DFT results

r2SCAN meta-GGA gives InI [Cmcm] a unit-cell volume (8 atoms) of 303.1 Å³ and a volume per atom of 37.89 Å³.
r2SCAN meta-GGA predicts that Y3Sc3Al2N8 [R3m] has a unit cell volume (hexagonal axes) of 566.5 Å³, a number of formula units Z of 3 and a volume per atom of 11.80 Å³.
HSE06 hybrid DFT gives Ba2InHO3 [P4/nmm] a cell volume V of 245.8 Å³ and a number of atoms in the cell of 14.
DFT (PBEsol) predicts that CuPdCa₃ [P2₁/m] has a unit cell volume of 250.6 Å³ and a number of atoms in the cell of 10.